Simulation summary

According to PBE+U, tetragonal FeSbO3 (space group P4mm) has a net magnetic moment of 0.00 μB per formula unit. According to DFT (r2SCAN), HfTiSiN4 (space group P4122) has a net magnetic moment of 0.00 μB per formula unit. According to DFT (LDA), NaLiMnI4 (space group I-4) (remark: another spin order may be lower) has a magnetic moment per formula unit of 5.00 μB. At the DFT (r2SCAN) level, monoclinic Hf4MnNiP2 (space group Pm) shows a net magnetic moment of 0.00 μB per formula unit. At the r2SCAN+U level, CoMnO3 (space group Cmmm) shows a net magnetic moment of 0.00 μB/formula unit. According to r2SCAN+rVV10, orthorhombic Nb2SeS2 (space group Cmcm) has a magnetic moment per formula unit of 0.00 μB. According to r2SCAN+U, NaPuVF6 (space group P-31c) has a total magnetic moment of 8.00 μB/formula unit. At the r2SCAN+rVV10 level, Li4MgAl (space group P3m1) shows a magnetic moment of 0.00 μB/formula unit. At the DFT (LDA) level, orthorhombic MnP (space group Pnma) (remark: other calculations of this phase find no net moment) shows a net moment of 1.32 μB/formula unit. At the DFT (r2SCAN) level, cubic U4PdGa12 (space group Im-3m) shows a net magnetic moment of 0.00 μB per formula unit. At the optPBE-vdW level, WCo3 (space group I4/mmm) shows a total magnetic moment per formula unit of 0.29 μB. According to HSE06+D3, Nowotny chimney-ladder Mn15Si26 has a magnetic moment of 1.00 μB/formula unit. At the GAM level, orthorhombic Co6Fe3Al2In (space group Immm) (remark: another spin order may be lower) shows a total spin moment of 15.80 μB/formula unit. According to DFT (r2SCAN), Ba2Cu3O2Se2 (space group I4/mmm) has a magnetic moment per formula unit of 0.00 μB. At the DFT (r2SCAN) level, CoO2 (space group I-42d) shows a net magnetic moment of 0.00 μB per formula unit. According to DFT (PBEsol), rhombohedral PdNi6 (space group R-3m) (remark: another spin order may be lower) has a magnetic moment per formula unit of 4.02 μB. At the DFT (PBE) level, trigonal FeIrNi2 (space group P-3m1) (remark: another spin order may be lower) shows a total magnetic moment of 4.55 μB per formula unit. According to optB88-vdW, cubic TiF3 has a magnetic moment per formula unit of 1.00 μB. At the vdW-DF-C09 level, monoclinic Fe4CoNi (space group Pm) (remark: another spin order may be lower) shows a magnetic moment of 12.31 μB/formula unit. At the r2SCAN+rVV10 level, rhombohedral Mn3Se2S (space group R-3m) shows a magnetic moment of 0.00 μB per formula unit. At the DFT (r2SCAN) level, hexagonal Mn4ZnGaN2 (space group P-6m2) shows a net magnetic moment of 0.00 μB/formula unit. At the DFT (PBEsol) level, SiO2 (space group P-4) shows a total magnetic moment of 0.00 μB/formula unit. According to r2SCAN+U, matsubaraite (Sr4Ti5Si4O22) (space group C2/m) has a total magnetic moment of 0.00 μB per formula unit. According to hybrid DFT (HSE06), Al(NO3)3·6H2O (space group C2/c) has a net magnetic moment of 0.00 μB/formula unit. According to DFT (r2SCAN), rhombohedral LaScS2 (space group R-3m) has a magnetic moment per formula unit of 0.00 μB. According to DFT (PBEsol), TbPtP (space group P-6m2) (remark: other calculations of this phase find no net moment) has a total spin moment per formula unit of 6.02 μB. According to optB88-vdW, tetragonal Ni4Cu3 (space group I4/mmm) (remark: other calculations of this phase find no net moment) has a total spin moment of 1.73 μB/formula unit. According to DFT (r2SCAN), tetragonal Mn6Ru2Pt (space group I4/mmm) has a net magnetic moment per f.u. of 0.00 μB. At the DFT (PBEsol) level, CoSi (space group Pmmn) shows a total magnetic moment of 0.36 μB per formula unit. According to DFT (PBE), orthorhombic Y2B3C5 (space group Amm2) has a magnetic moment of 0.00 μB/formula unit. At the DFT (r2SCAN) level, Mn4Fe3ZnC2 (space group P4/mmm) shows a net moment per formula unit of 20.62 μB. According to DFT (LDA), hexagonal CoNi (space group P-6m2) has a net moment per formula unit of 2.25 μB.